W₃RuN₄ (Fmm2) by r2SCAN (remark: doubtful: the result may have an error that comes from the set-up or the analysis) -> average nearest-neighbor distance at the 6-coordinate Ru site 2.270 Å